Crystal  Symmetry  Case  Method  Calculated E<sub>g</sub> [eV]
Ta<sub>3</sub>Pt<sub>4</sub>Cu  Pmmm, #47  -  HSE06  0.00
langbeinite-type Cs<sub>2</sub>Mg<sub>2</sub>Mo<sub>3</sub>O<sub>12</sub>  -  -  HSE06  5.82
NaBa<sub>4</sub>B<sub>3</sub>N<sub>6</sub>  Im-3m, #229  -  r2SCAN  2.58
Zn<sub>4</sub>GaSi  Pmmm, #47  constrained to the Zn<sub>4</sub>GaAl lattice  HSE06  0.00